At the r2SCAN, quasi-harmonic to first order, at constant pressure, with the electrons' part, if any level, Cu₆SnSb (space group No. 187) shows a heat capacity at constant pressure at 300 K (r2SCAN) of 204.0 J/(mol K).

At the r2SCAN, quasi-harmonic to first order, at constant pressure, with the electrons' part, if any level, LaSbSiO₆ (space group No. 182) shows a heat capacity at constant pressure at 300 K (r2SCAN) of 158.4 J/(mol K).

At the r2SCAN, quasi-harmonic to first order, at constant pressure, with the electrons' part, if any level, BaTb2MgO5 (space group Pnma) shows a heat capacity at constant pressure at 300 K (r2SCAN) of 188.1 J/(mol K).

At the r2SCAN, quasi-harmonic to first order, at constant pressure, with the electrons' part, if any level, Cu₂Al₃ (space group No. 164) shows a heat capacity at constant pressure at 300 K (r2SCAN) of 116.0 J/(mol K).

According to r2SCAN, quasi-harmonic to first order, at constant pressure, with the electrons' part, if any, MgRh₂P (space group No. 62) has a heat capacity at constant pressure at 300 K (r2SCAN) of 92.8 J/(mol K).

At the r2SCAN, quasi-harmonic to first order, at constant pressure, with the electrons' part, if any level, Ba₃ZnNb₂O₉ (space group No. 164) shows a heat capacity at constant pressure at 300 K (r2SCAN) of 314 J/(mol K).

According to r2SCAN, quasi-harmonic to first order, at constant pressure, with the electrons' part, if any, Zr5C3N2 (space group R-3m) has a heat capacity at constant pressure at 300 K (r2SCAN) of 195 J/(mol K).

At the r2SCAN, quasi-harmonic to first order, at constant pressure, with the electrons' part, if any level, L12 Fe3Al (space group Pm-3m) shows a heat capacity at constant pressure at 300 K (r2SCAN) of 92.0 J/(mol K).

At the r2SCAN, quasi-harmonic to first order, at constant pressure, with the electrons' part, if any level, Sc2ZrN3 (space group I4/mmm) shows a heat capacity at constant pressure at 300 K (r2SCAN) of 116.4 J/(mol K).

At the r2SCAN, quasi-harmonic to first order, at constant pressure, with the electrons' part, if any level, BeWN2 (space group R3m) shows a heat capacity at constant pressure at 300 K (r2SCAN) of 64.0 J/(mol K).

According to r2SCAN, quasi-harmonic to first order, at constant pressure, with the electrons' part, if any, LiAg₃O₂ (space group No. 72) has a heat capacity at constant pressure at 300 K (r2SCAN) of 132.0 J/(mol K).

According to r2SCAN, quasi-harmonic to first order, at constant pressure, with the electrons' part, if any, Pm₃Pd₂₀P₆ (space group No. 225) has a heat capacity at constant pressure at 300 K (r2SCAN) of 716 J/(mol K).